DFT results

HfNi2Si2 (P4/nmm); DFT-r2SCAN; density of states within about 0.4 eV of the Fermi level 0.423 states/eV per atom
Ni5Pu (P6/mmm); DFT-r2SCAN; density of states within about 0.4 eV of the Fermi level 1.287 states/eV per atom; spin polarisation near the Fermi level 6.85 %; largest spin moment on one atom 4.482 μB
Cr4VZr (F-43m); DFT-HSE06; density of states within about 0.4 eV of the Fermi level 0.452 states/eV per atom; shear modulus (Hill average) 63.62 GPa; Young's modulus (Hill average) 174.9 GPa; highest zone-centre vibration of the computed cell 408.5 cm⁻¹; energy of mixing from ZrCr2 and VCr2 in the Fd-3m structure 20.9 meV/atom; Poisson's ratio (Hill average) 0.375
ordered Zr0.5Ti1.5VC3 (C2/m), iron on the vanadium site, 1/6 substitution; DFT-HSE06; density of states within about 0.4 eV of the Fermi level 0.198 states/eV per atom; spin polarisation near the Fermi level 14.82 %; largest spin moment on one atom 2.794 μB
1T-niobium disulfide; HISS; density of states within about 0.4 eV of the Fermi level 0.436 states/eV per atom
CoRhO4 (P2/m); DFT-r2SCAN; density of states within about 0.4 eV of the Fermi level 0.653 states/eV per atom; spin polarisation near the Fermi level -45.05 %; largest spin moment on one atom 0.553 μB
Cu4La3O2P4 (I4/mmm), neutral copper on the phosphorus site (4-fold site), supercell size: 26 atoms; DFT-HSE06; density of states within about 0.4 eV of the Fermi level 0.113 states/eV per atom
AgAsSr (P-6m2); DFT-HSE06; density of states within about 0.4 eV of the Fermi level 0.089 states/eV per atom; highest zone-centre vibration of the computed cell 206.3 cm⁻¹